Computed values

[r2SCAN] NaY(PO4)F (space group C2/m), self-trapped hole: EST = 1.09 eV, level energy relative to the VBM (E − E_VBM) = 2.67 eV, distortion energy E_dist = 1.58 eV
[r2SCAN+rVV10 with HSE06 band edges] AgMg₂InTe₄ (silver magnesium indium telluride) (space group I4̄2m), Ag-on-Mg antisite (remark: further charges may be stable): (0/-1) acceptor level above the valence band = 0.46 eV, (0/-1) acceptor level below the conduction band = 1.60 eV
[r2SCAN] Y2Mo3O12 (space group P-421m): main component Vzz of the EFG tensor at Y = -5.50 ×10²¹ V/m², asymmetry parameter η of the Y EFG tensor = 0.05
[r2SCAN] Sr2Pd4SnSb3 (space group P-4m2), neutral Pd vacancy (site 1 of 3), 30-atom cell: mean outward NN displacement Δr around the defect = -0.012 Å, maximum host-atom displacement = 0.064 Å
[r2SCAN] Sn₂TaZrO₆ (tin tantalum zirconium oxide) (space group R3m): cell volume per atom = 14.1 Å^3/atom
[r2SCAN] crystalline HfN electrode on ZrO₂, with 4.5 interfacial O atoms per nm² (remark: a learned potential made the glass): Φm,vac (separated metal slab) = 5.628 eV
[r2SCAN] Sc-Mo-Ga compound Sc₂MoGa₅ (space group I4mm): main component Vzz of the EFG tensor at Sc = 3.15 ×10²¹ V/m², asymmetry parameter η of the Sc EFG tensor = 0.73, magnitude of the Sc quadrupole coupling constant = 16.8 MHz, position of the highest-frequency peak in the scandium NQR spectrum = 3.39 MHz, main component Vzz of the EFG tensor at Mo = 5.11 ×10²¹ V/m², asymmetry parameter η of the Mo EFG tensor = 0.00
[r2SCAN+rVV10] AgCu₃In₄Te₈ (silver copper indium telluride) (space group P1): C44 = 17.1 GPa, C55 = 26.9 GPa, C66 = 26.7 GPa, C14 = 0.0 GPa, C15 = 0.1 GPa, C16 = -0.1 GPa